Computed values

AlC4NSi4 (space group Pmc21) by r²SCAN+rVV10 -> unit cell volume (Z = 4) 413.2 Å³
Na3As (sodium arsenide) (space group P63/mmc) by DFT-LDA -> unit cell volume (Z = 2) 185.5 Å³
NiTi2 (space group Fm-3m) by PET-OMat-S (machine-learned potential) -> unit cell volume (12 atoms) 199.7 Å³, volume per atom 16.64 Å³
NbSe2Te6W3 (space group Pmm2) by r²SCAN+rVV10 -> unit cell volume (12 atoms) 297.5 Å³
double perovskite Ba2NbO6Sc by DFT (r2SCAN) -> unit cell volume (Z = 4) 559.2 Å³
AlInSe2 (space group C2/c) by DFT (r2SCAN) -> unit cell volume 1849 Å³, number of formula units Z 16
YMn3Ga9 (space group C2/m) by DFT (r2SCAN) (remark: doubtful) -> unit cell volume (Z = 2) 419.6 Å³
Ga2CrO5 (space group P2/m) by r²SCAN+U -> unit cell volume 678.4 Å³, number of atoms in the cell 64
Mg2Zn2Al (space group P4/mbm) by DFT (r2SCAN) -> unit cell volume (Z = 2) 180.8 Å³
CdNa2Se4Sn (space group Pc) by r²SCAN+rVV10 -> unit cell volume 485.4 Å³, number of formula units Z 2
Ba2ZrHfO6 (space group P4/mmm) by DFT (r2SCAN) -> unit cell volume 147.2 Å³, number of atoms in the cell 10, volume per atom 14.72 Å³
La2O7TiZr (space group Cmc21) by DFT (PBEsol) -> unit cell volume 595.1 Å³, number of formula units Z 4
Ca3F3N (space group Pm-3m) by PET-OMAD-S (machine-learned potential) -> unit cell volume 107.5 Å³, number of formula units Z 1
Li2MgAu3 (space group P-3m1) by DFT (r2SCAN) -> unit cell volume 94.86 Å³, number of atoms in the cell 6
AlNiZr2 (space group Pmm2) by DFT (PBEsol) -> unit cell volume (Z = 1) 70.05 Å³
Ge3Si (space group Cm) by DFT (r2SCAN) -> unit cell volume (16 atoms) 367.8 Å³